First-principles data

Ga₄In₂As₅Sb in C2, phosphorus replacing arsenic (site 1 of 3), 1/10 substitution | r2SCAN meta-GGA | calculated widest gap near the Fermi level: 0.454 eV | calculated gap between filled and empty levels: 0.454 eV
Zn₂CdO₃ in Cc | vdW-DF-C09 | calculated widest gap near the Fermi level: 0.235 eV | calculated gap between filled and empty levels: 0.235 eV
Cs3RbHg2Sn2 in Pm, K substituting for Rb, 1 in 4 | r2SCAN+D3(BJ)-ATM | calculated widest gap near the Fermi level: 0.502 eV | calculated gap between filled and empty levels: 0.502 eV
zircon-type HfSiO₄, aluminum replacing silicon, doped with 16.7% aluminum | HSE06 hybrid DFT | calculated widest gap near the Fermi level: 6.506 eV | calculated gap between filled and empty levels: 0.414 eV | net spin moment of the cell: 0.998 μB | largest spin moment on one atom: 0.178 μB [expt.: undoped HfSiO4 (amorphous): band gap 6.0 eV]